Computed values

With r2SCAN meta-GGA, we obtain for CaPd6Bi2 in P-3m1 a formation enthalpy of -0.4 eV/atom.
Calculations on InGa2MoO6 in C2/c with r2SCAN+U yield a vibrational free energy at 50 K of 69 meV/atom, a vibrational free energy at 100 K of 67 meV/atom, a vibrational free energy at 200 K of 59 meV/atom, a vibrational free energy at 298 K of 44 meV/atom, a vibrational free energy at 600 K of -39 meV/atom and a vibrational free energy at 1000 K of -205 meV/atom.
With r2SCAN+rVV10, we obtain for an AuCrTe4(100) slab in P2/m (Te termination above Te and AuCr) an isotropic part of the surface stress tensor (positive for tension) of 1.0 N/m.
With r2SCAN meta-GGA, we obtain for Zr3Cu4Si2 in P-62m a real part of the dielectric function at 633 nm of 7.6 and an imaginary part of the dielectric function at 633 nm of 24.